Simulation summary

formula & space group & functional & volume [Å3/atom] \\
\hline
beta-ferrous molybdate & C2/m, #12 & r2SCAN+U & 13.8 \\
Ba$_{2}$Ca$_{3}$Mg$_{2}$ & I4/mmm, #139 & r2SCAN+rVV10 & 41.9 \\
BaRu$_{2}$O$_{6}$ & P$\bar{3}$1m, #162 & SevenNet-l3i5 (machine-learned potential) & 15.2 \\
Ge$_{2}$SiAs$_{3}$ & C2/m, #12 & r2SCAN+D4 & 23.6 \\